- cubic N2Sr3 (#206): r2SCAN meta-GGA magnetic moment 0.0 μB per atom
- CsAuSiH6 (P1): r2SCAN shifted to the HSE06 gap refractive index in the long-wavelength limit 1.79, optical dielectric constant 3.21, index of refraction n for 589 nm light 1.84, birefringence in the long-wavelength limit 0.063, birefringence at 589 nm 0.067, reciprocal dispersive power 23
- BaGa4Te7 (Pmn21): r2SCAN + SOC spin splitting of the valence band 0.00 meV, CB spin splitting 25 meV
- MgZr5In4 (P4/mmm): r2SCAN meta-GGA V_zz at the Mg nucleus -1.36 ×10²¹ V/m², EFG asymmetry parameter η at the Mg site 0.00, Mg quadrupolar coupling constant C_Q (absolute value) 6.54 MHz, highest-frequency Mg NQR line 1.96 MHz
- orthorhombic Mo2O7Sr3 (#71): r2SCAN+U elastic stiffness constant C44 66.5 GPa, elastic stiffness constant C55 63.8 GPa, elastic stiffness constant C66 61.0 GPa
- spinel MgS4Y2, holes: HSE06 + SOC highest power factor normalised by the relaxation time at room temperature with a Seebeck coefficient of magnitude no less than 100 microvolts per K 11 ×10¹⁰ W/(m K² s)
- orthorhombic Ba2F5O8Si2Y3 (#32): r2SCAN meta-GGA optical dielectric constant 2.89, ionic dielectric constant ε_ion 7.85, index of refraction (n) 1.70, double refraction 0.038, electronic zero-frequency reflectivity R(0) 0.067, electronic polarizability α_e 26.3 Å³ per formula unit
- BaDy2S4 (Pnma), at 600 K: r2SCAN+rVV10 median mean free path of heat-carrying phonons 21 nm, median v_g (heat carriers) 2.3 km/s, median τ of heat-carrying phonons 8.8 ps